Task: estimate the TASK result for CdHgZnSe3 (space group Imm2).
Answer: computed band gap 1.21 eV

Q: What does HSE06 give for C20H20CdN2O8 (space group P-1)?
A: The computed band gap is 2.63 eV.

Task: estimate the r2SCAN result for ScAsO₄ (space group No. 63) (absolute temperature 600 K).
Answer: a-axis lattice thermal conductivity 6.3 W/mK, κL,b 4.0 W/mK and lattice thermal conductivity along the c axis 5.7 W/mK

Task: estimate the r2SCAN result for LaCo₆Si₄ (space group No. 187).
Answer: occupation n_3p per Si atom 2.9 and centre of gravity of the occupied Si 3p states with respect to the Fermi energy -4.15 eV

Q: What does r2SCAN give for Mn3C (space group Pnma)?
A: The G-modulus is 87 GPa and the modulus of elasticity is 208 GPa.

Task: estimate the the study of doping limits (r²SCAN, against HSE06's band edges) result for Al₄GeC₄ (space group No. 186).
Answer: CBM energy minus n-type Fermi-level pinning energy 1.17 eV and VBM-referenced Fermi energy at the hole-doping limit 0.16 eV

Q: What does HSE06 give for Ag₃BiBr₂Cl₆ (space group No. 12)?
A: The computed direct band gap is 0.47 eV.

Q: What does r2SCAN give for Y₆NiIr (space group No. 26)?
A: The cell volume per atom is 27.0 Å³ per atom.